Computed values

interface of Ge with Si0.59375Ge0.28125Sn0.125 on Si0.125Ge0.875(001) | HSE06 + spin-orbit coupling | hole barrier from Ge into Si0.59375Ge0.28125Sn0.125 0.328 eV | calculated energy gap of Ge 0.707 eV | calculated energy gap of Si0.59375Ge0.28125Sn0.125 0.807 eV
interface of GaAsSb (Sb fraction 0.4375) with Al0.4375Ga0.5625P0.5625Sb0.4375 on InP(001) | HSE06 + spin-orbit coupling | hole barrier from GaAs0.5625Sb0.4375 into Al0.4375Ga0.5625P0.5625Sb0.4375 0.282 eV | calculated energy gap of GaAs0.5625Sb0.4375 0.690 eV | calculated energy gap of Al0.4375Ga0.5625P0.5625Sb0.4375 1.205 eV